Simulation summary

With r2SCAN+U+rVV10, we obtain for CsFe2PuCl8 (space group C2) an average electron effective mass of 33.00 m_0.
Calculations on a tin-on-copper antisite defect in stannite Cu2HgSnS4 (at the chemical potential limit most favorable to the defect) with r2SCAN with HSE06 band edges (remark: further charges may be stable) yield a charge-state +3 formation energy (EF at the VB maximum) of 0.28 eV, a charge-state +2 formation energy (EF at the VB maximum) of 0.61 eV, a charge-state +1 formation energy (EF at the VB maximum) of 0.97 eV and a charge-state 0 formation energy (EF at the VB maximum) of 1.65 eV.
With r²SCAN, we obtain for Ca4Th3PuN8 (space group R-3m) an unsigned on-site spin magnetic moment (Pu, w/ SOC) of 3.50 Bohr magnetons and a total spin mag. moment incl. SO coupling of 3.86 μB per formula unit.
With r²SCAN, we obtain for Rb2CaMgAs2 (space group P-4m2) a calculated minimum direct energy gap of 1.669 eV.
With r2SCAN + spin-orbit coupling, we obtain for holes in TlNdS2 (space group R-3m) a maximum PF/τ at 600 K with a Seebeck coefficient of at least 100 μV/K in magnitude of 7.2 ×10¹⁰ W/(m K² s) and a maximum PF/τ at 900 K with a Seebeck coefficient of at least 100 μV/K in magnitude of 15 ×10¹⁰ W/(m K² s).
Calculations on holes in magnesium selenate (space group Pnma) with HSE06 + spin-orbit coupling yield a S (300 K, doping 1e+18 cm⁻³) of 674 μV K⁻¹, a S (300 K, doping 1e+19 cm⁻³) of 476 μV K⁻¹, a S (300 K, doping 1e+20 cm⁻³) of 281 μV K⁻¹ and a S (300 K, doping 1e+21 cm⁻³) of 111 μV K⁻¹.
With r²SCAN, we obtain for CuSb3(PO4)6 (space group R3) a phonon free energy at 50 K of 95 meV per atom, a phonon free energy at 100 K of 94 meV per atom, a phonon free energy at 200 K of 87 meV per atom, a phonon free energy at 298 K of 74 meV per atom, a phonon free energy at 600 K of 4 meV per atom and a phonon free energy at 1000 K of -140 meV per atom.
Calculations on La3YAs4 (space group Cmmm) with r2SCAN+rVV10 yield a mean Bader charge on lanthanum atoms of 1.67 e, a mean Bader charge on yttrium atoms of 1.84 e and a mean Bader charge on arsenic atoms of -1.71 e.
With r²SCAN, we obtain for La4NiTi2N7 (space group I4mm) a bulk modulus B of 136 GPa.
Calculations on La6Ni3Zn (space group P21/m) with r²SCAN yield a D(EF) of 0.95 per eV per atom.
Calculations on selenium monosulfide (space group P1) ((010)-plane biaxial strain: -1.5%) with rVV10 (remark: doubtful: it relaxed to a cell whose proportions differ from the given one's by over 8%) yield a lowest zone-center optical phonon frequency (negative if imaginary) of 67.10 cm-1.
With r2SCAN+U+rVV10 and HSE06, we obtain for V6O5F19 (space group Cm) a stiffness matrix element C11 of 73.9 GPa, a stiffness matrix element C12 of 13.4 GPa, a stiffness matrix element C13 of 28.4 GPa, a stiffness matrix element C22 of 30.3 GPa, a stiffness matrix element C23 of 16.1 GPa and a stiffness matrix element C33 of 94.8 GPa.